Formula & Symmetry & experiment & Functional & Remark & Result \\
\hline
KLiTe & P4/nmm, No. 129 & - & r²SCAN & - & r2SCAN phonon thermal conductivity in the a direction at 300 K from Boltzmann transport theory 2.82 W/m-K; lattice thermal conductivity along the b axis at 300 K (BTE, r2SCAN) 2.82 W/m-K; lattice thermal conductivity along the c axis at 300 K (BTE, r2SCAN) 1.46 W/m-K; thermal-conductivity-weighted median phonon mean free path at 300 K from r2SCAN BTE calculations 17.3 nm; isotropic average of the lattice thermal conductivity tensor at 300 K without isotopic disorder (phonon Boltzmann equation, r2SCAN meta-GGA) 2.45 W/m-K; four-phonon contribution to the total scattering rate of heat-carrying phonons at 300 K (BTE, r2SCAN) 17.1 % \\
YMnGaO5 & Pbam, No. 55 & - & r²SCAN & without scattering by spins & r2SCAN phonon thermal conductivity in the a direction at 300 K from Boltzmann transport theory 8.50 W/m-K; lattice thermal conductivity along the b axis at 300 K (BTE, r2SCAN) 11.02 W/m-K; lattice thermal conductivity along the c axis at 300 K (BTE, r2SCAN) 13.53 W/m-K; isotropic average of the lattice thermal conductivity tensor at 300 K without isotopic disorder (phonon Boltzmann equation, r2SCAN meta-GGA) 11.08 W/m-K; lattice thermal conductivity along the most conductive direction at 300 K (BTE, r2SCAN) 13.53 W/m-K \\
Bi2Se3 & R-3m, No. 166 & thermal conductivity 2.5 W/(m K) (in the basal plane, 300 K), thermal conductivity 2.4 W/(m K) (298 K) & r2SCAN+rVV10 & - & r2SCAN phonon thermal conductivity in the a direction at 300 K from Boltzmann transport theory 2.66 W/m-K; lattice thermal conductivity along the b axis at 300 K (BTE, r2SCAN) 2.66 W/m-K; lattice thermal conductivity along the c axis at 300 K (BTE, r2SCAN) 0.80 W/m-K; thermal-conductivity-weighted median phonon mean free path at 300 K from r2SCAN BTE calculations 33.4 nm; isotropic average of the lattice thermal conductivity tensor at 300 K without isotopic disorder (phonon Boltzmann equation, r2SCAN meta-GGA) 2.04 W/m-K; four-phonon contribution to the total scattering rate of heat-carrying phonons at 300 K (BTE, r2SCAN) 6.0 % \\
ZnInAsTe & R3m, No. 160 & - & r2SCAN+rVV10 & - & r2SCAN phonon thermal conductivity in the a direction at 300 K from Boltzmann transport theory 13.13 W/m-K; lattice thermal conductivity along the b axis at 300 K (BTE, r2SCAN) 13.13 W/m-K; lattice thermal conductivity along the c axis at 300 K (BTE, r2SCAN) 10.51 W/m-K; thermal-conductivity-weighted median phonon mean free path at 300 K from r2SCAN BTE calculations 193.2 nm; isotropic average of the lattice thermal conductivity tensor at 300 K without isotopic disorder (phonon Boltzmann equation, r2SCAN meta-GGA) 12.45 W/m-K; four-phonon contribution to the total scattering rate of heat-carrying phonons at 300 K (BTE, r2SCAN) 15.4 % \\
Cs3Cu3P2 & R-3m, No. 166 & - & r²SCAN & - & r2SCAN phonon thermal conductivity in the a direction at 300 K from Boltzmann transport theory 0.69 W/m-K; lattice thermal conductivity along the b axis at 300 K (BTE, r2SCAN) 0.69 W/m-K; lattice thermal conductivity along the c axis at 300 K (BTE, r2SCAN) 0.57 W/m-K; thermal-conductivity-weighted median phonon mean free path at 300 K from r2SCAN BTE calculations 2.9 nm; isotropic average of the lattice thermal conductivity tensor at 300 K without isotopic disorder (phonon Boltzmann equation, r2SCAN meta-GGA) 0.65 W/m-K; four-phonon contribution to the total scattering rate of heat-carrying phonons at 300 K (BTE, r2SCAN) 27.4 % \\
Ga11O15N & P1, No. 1 & - & r²SCAN & - & r2SCAN phonon thermal conductivity in the a direction at 300 K from Boltzmann transport theory 13.88 W/m-K; lattice thermal conductivity along the b axis at 300 K (BTE, r2SCAN) 12.77 W/m-K; lattice thermal conductivity along the c axis at 300 K (BTE, r2SCAN) 12.26 W/m-K; thermal-conductivity-weighted median phonon mean free path at 300 K from r2SCAN BTE calculations 170.4 nm; isotropic average of the lattice thermal conductivity tensor at 300 K without isotopic disorder (phonon Boltzmann equation, r2SCAN meta-GGA) 13.02 W/m-K; four-phonon contribution to the total scattering rate of heat-carrying phonons at 300 K (BTE, r2SCAN) 4.0 % \\
Al5P3Se3 & Pmm2, No. 25 & - & r²SCAN & - & r2SCAN phonon thermal conductivity in the a direction at 300 K from Boltzmann transport theory 24.61 W/m-K; lattice thermal conductivity along the b axis at 300 K (BTE, r2SCAN) 10.03 W/m-K; lattice thermal conductivity along the c axis at 300 K (BTE, r2SCAN) 12.43 W/m-K; thermal-conductivity-weighted median phonon mean free path at 300 K from r2SCAN BTE calculations 79.4 nm; isotropic average of the lattice thermal conductivity tensor at 300 K without isotopic disorder (phonon Boltzmann equation, r2SCAN meta-GGA) 16.71 W/m-K; four-phonon contribution to the total scattering rate of heat-carrying phonons at 300 K (BTE, r2SCAN) 11.7 % \\
CuGa5Te8 & P-42m, No. 111 & - & r²SCAN & - & r2SCAN phonon thermal conductivity in the a direction at 300 K from Boltzmann transport theory 5.05 W/m-K; lattice thermal conductivity along the b axis at 300 K (BTE, r2SCAN) 5.05 W/m-K; lattice thermal conductivity along the c axis at 300 K (BTE, r2SCAN) 4.03 W/m-K; thermal-conductivity-weighted median phonon mean free path at 300 K from r2SCAN BTE calculations 85.3 nm; isotropic average of the lattice thermal conductivity tensor at 300 K without isotopic disorder (phonon Boltzmann equation, r2SCAN meta-GGA) 4.80 W/m-K; four-phonon contribution to the total scattering rate of heat-carrying phonons at 300 K (BTE, r2SCAN) 8.3 % \\
Cs2NaInBi2 & Ibam, No. 72 & - & r2SCAN+rVV10 & - & r2SCAN phonon thermal conductivity in the a direction at 300 K from Boltzmann transport theory 0.95 W/m-K; lattice thermal conductivity along the b axis at 300 K (BTE, r2SCAN) 0.51 W/m-K; lattice thermal conductivity along the c axis at 300 K (BTE, r2SCAN) 1.37 W/m-K; thermal-conductivity-weighted median phonon mean free path at 300 K from r2SCAN BTE calculations 18.5 nm; isotropic average of the lattice thermal conductivity tensor at 300 K without isotopic disorder (phonon Boltzmann equation, r2SCAN meta-GGA) 0.94 W/m-K; four-phonon contribution to the total scattering rate of heat-carrying phonons at 300 K (BTE, r2SCAN) 12.0 % \\
HfSe3 & P2_1/m, No. 11 & - & r2SCAN+rVV10 & - & r2SCAN phonon thermal conductivity in the a direction at 300 K from Boltzmann transport theory 4.42 W/m-K; lattice thermal conductivity along the b axis at 300 K (BTE, r2SCAN) 8.01 W/m-K; lattice thermal conductivity along the c axis at 300 K (BTE, r2SCAN) 0.91 W/m-K; thermal-conductivity-weighted median phonon mean free path at 300 K from r2SCAN BTE calculations 37.6 nm; isotropic average of the lattice thermal conductivity tensor at 300 K without isotopic disorder (phonon Boltzmann equation, r2SCAN meta-GGA) 4.48 W/m-K; four-phonon contribution to the total scattering rate of heat-carrying phonons at 300 K (BTE, r2SCAN) 12.2 % \\
Mg2CdZnSe4 & I-42m, No. 121 & - & r²SCAN & - & r2SCAN phonon thermal conductivity in the a direction at 300 K from Boltzmann transport theory 8.10 W/m-K; lattice thermal conductivity along the b axis at 300 K (BTE, r2SCAN) 8.10 W/m-K; lattice thermal conductivity along the c axis at 300 K (BTE, r2SCAN) 6.57 W/m-K; thermal-conductivity-weighted median phonon mean free path at 300 K from r2SCAN BTE calculations 113.5 nm; isotropic average of the lattice thermal conductivity tensor at 300 K without isotopic disorder (phonon Boltzmann equation, r2SCAN meta-GGA) 7.89 W/m-K; four-phonon contribution to the total scattering rate of heat-carrying phonons at 300 K (BTE, r2SCAN) 16.0 % \\
BaYCuTe3 & Cmcm, No. 63 & - & r2SCAN+rVV10 & - & r2SCAN phonon thermal conductivity in the a direction at 300 K from Boltzmann transport theory 2.53 W/m-K; lattice thermal conductivity along the b axis at 300 K (BTE, r2SCAN) 1.00 W/m-K; lattice thermal conductivity along the c axis at 300 K (BTE, r2SCAN) 1.33 W/m-K; thermal-conductivity-weighted median phonon mean free path at 300 K from r2SCAN BTE calculations 17.2 nm; isotropic average of the lattice thermal conductivity tensor at 300 K without isotopic disorder (phonon Boltzmann equation, r2SCAN meta-GGA) 1.63 W/m-K; four-phonon contribution to the total scattering rate of heat-carrying phonons at 300 K (BTE, r2SCAN) 13.3 % \\
SrLaMnSbO6 & Pc, No. 7 & - & r²SCAN & without scattering by spins & r2SCAN phonon thermal conductivity in the a direction at 300 K from Boltzmann transport theory 3.42 W/m-K; lattice thermal conductivity along the b axis at 300 K (BTE, r2SCAN) 2.87 W/m-K; lattice thermal conductivity along the c axis at 300 K (BTE, r2SCAN) 3.37 W/m-K; isotropic average of the lattice thermal conductivity tensor at 300 K without isotopic disorder (phonon Boltzmann equation, r2SCAN meta-GGA) 3.30 W/m-K; lattice thermal conductivity along the most conductive direction at 300 K (BTE, r2SCAN) 3.71 W/m-K \\
Al2SbAs & I-42d & - & r2SCAN+rVV10 & - & r2SCAN phonon thermal conductivity in the a direction at 300 K from Boltzmann transport theory 42.71 W/m-K; lattice thermal conductivity along the b axis at 300 K (BTE, r2SCAN) 42.71 W/m-K; lattice thermal conductivity along the c axis at 300 K (BTE, r2SCAN) 39.49 W/m-K; thermal-conductivity-weighted median phonon mean free path at 300 K from r2SCAN BTE calculations 399.6 nm; isotropic average of the lattice thermal conductivity tensor at 300 K without isotopic disorder (phonon Boltzmann equation, r2SCAN meta-GGA) 42.49 W/m-K; four-phonon contribution to the total scattering rate of heat-carrying phonons at 300 K (BTE, r2SCAN) 15.0 % \\
Ra2Ge & Pnma, No. 62 & - & r²SCAN & without scattering by electrons; metallic, and in good metals electrons carry most of the heat; the lattice part leaves out scattering by electrons, so may be too high & r2SCAN phonon thermal conductivity in the a direction at 300 K from Boltzmann transport theory 0.64 W/m-K; lattice thermal conductivity along the b axis at 300 K (BTE, r2SCAN) 0.66 W/m-K; lattice thermal conductivity along the c axis at 300 K (BTE, r2SCAN) 0.62 W/m-K; isotropic average of the lattice thermal conductivity tensor at 300 K without isotopic disorder (phonon Boltzmann equation, r2SCAN meta-GGA) 0.64 W/m-K; lattice thermal conductivity along the most conductive direction at 300 K (BTE, r2SCAN) 0.66 W/m-K \\